Simulation summary

compound, symmetry, method, computed smallest direct gap [eV]
Sr2SiGeO6, No. 225, DD-r2SCANH, 4.461
CsMgZnBO3Br2, R3, HSE, 5.521